DFT results

| crystal | space group | theory | result |
|---|---|---|---|
| Pd3PtSb | C2/m | DFT-r2SCAN | energy above hull 56 meV/atom; cohesive energy 4.39 eV/atom; states at Fermi level 0.47 per eV per atom; unenhanced Sommerfeld coefficient 5.60 mJ/(mol K²); density 12.87 g/cm³; formation energy with spin-orbit coupling -0.270 eV/atom |
| Pd6Sr2Ge | C2/m | DFT-r2SCAN | energy above hull 24 meV/atom; cohesive energy 4.17 eV/atom; states at Fermi level 0.25 per eV per atom; unenhanced Sommerfeld coefficient 5.31 mJ/(mol K²); density 8.57 g/cm³ |
| La4AsO2 | Cmcm | PET-OMat, harmonic, on a structure that the potential relaxed and DFT didn't | ratio of the lowest phonon gap's upper edge to its lower (1 if there is no gap) by a learned potential 1.08; zero-point energy by a learned potential 27.4 meV per atom; vibrational entropy at 298 K by a learned potential 261.1 J/(mol K) |
| Sr3BaS4 | Cmmm | r²SCAN+rVV10 | isochoric heat capacity (50 K) 61.6 J/(mol K); isochoric heat capacity (100 K) 133.6 J/(mol K); isochoric heat capacity (200 K) 178.4 J/(mol K); isochoric heat capacity (298 K) 189.6 J/(mol K); isochoric heat capacity (600 K) 196.8 J/(mol K); isochoric heat capacity (1000 K) 198.4 J/(mol K) |
| La2MnGaO6 | P21/c | r²SCAN+U | isochoric heat capacity (50 K) 33 J/(mol K); isochoric heat capacity (100 K) 89 J/(mol K); isochoric heat capacity (200 K) 166 J/(mol K); isochoric heat capacity (298 K) 202 J/(mol K); isochoric heat capacity (600 K) 235 J/(mol K); isochoric heat capacity (1000 K) 244 J/(mol K) |
| Sn3InRh4Ca2 | P-4m2 | DFT-r2SCAN | energy above hull 10 meV/atom; cohesive energy 4.46 eV/atom; states at Fermi level 0.47 per eV per atom; unenhanced Sommerfeld coefficient 11.0 mJ/(mol K²); density 7.51 g/cm³; formation energy with spin-orbit coupling -0.645 eV/atom |
| In2Rh4CaBa | P2/m | PBEsol+DMFT | electronic heat capacity coefficient γ 18.240 mJ/(mol K²) |
| AuCu3-type Pd3La | - | r²SCAN, quasi-harmonic to first order, at constant pressure, with the electrons' part, if any | heat capacity at constant pressure at 300 K by r2SCAN 101.2 J/(mol K) |
| SnAg5Se5 | C2/m | DFT-r2SCAN | energy above hull 74 meV/atom; cohesive energy 2.90 eV/atom; states at Fermi level 0.40 per eV per atom; unenhanced Sommerfeld coefficient 10.4 mJ/(mol K²); density 7.02 g/cm³; formation energy with spin-orbit coupling -0.147 eV/atom |
| manganese disilicide (MnSi2) | P6422 | PBEsol+DMFT | electronic heat capacity coefficient γ 12.759 mJ/(mol K²) |
| ScYSe3 | R3 | r²SCAN+rVV10 | vibrational entropy (50 K) 19.5 J/(mol K); vibrational entropy (100 K) 63.5 J/(mol K); vibrational entropy (200 K) 133.0 J/(mol K); vibrational entropy (298 K) 179.0 J/(mol K); vibrational entropy (600 K) 264.0 J/(mol K); vibrational entropy (1000 K) 327.0 J/(mol K) |
| T2-Al2MgC2 | - | DFT-PBEsol | lowest optical phonon at the zone centre (negative if imaginary) 220.7 cm⁻¹; mean linear thermal expansion coefficient at 300 K 9.194 10⁻⁶/K; thermal expansion coefficient across the c axis at 300 K 5.322 10⁻⁶/K; thermal expansion coefficient along the c axis at 300 K 16.94 10⁻⁶/K; mean Grüneisen parameter at 300 K 1.455; heat capacity at constant pressure at 300 K 89.00 J/(mol K) |